Calculated properties

Q: What does GGA-PBEsol give for Ni3In2Bi [P6/mmm]?
A: The volume of the conventional unit cell (6 atoms) is 104.0 Å³.

Q: What does r2SCAN+D3(BJ) give for Ag2LaTe4Y [No. 4]?
A: The volume of the conventional unit cell (Z = 2) is 493.9 Å³ and the volume per atom is 30.87 Å³.